Crystal & Symmetry & Method & Result \\
\hline
CdMgTe (Cd fraction 0.625)/CdSeTe (Te fraction 0.75) heterostructure (substrate: CdTe(001)) & - & HSE06 + SOC & barrier height for electrons going from the first layer to the second layer -0.578 eV; barrier height for holes going from the first layer to the second layer -0.167 eV; calculated energy gap of the first layer 1.831 eV; calculated energy gap of the second layer 1.086 eV \\
Rb$_{2}$SiH$_{2}$F$_{4}$ & C2/m, no. 12 & r²SCAN & E_above_hull 6 meV atom⁻¹; crystal binding energy relative to isolated atoms 3.95 eV per atom; ρ 3.45 g cm⁻³ \\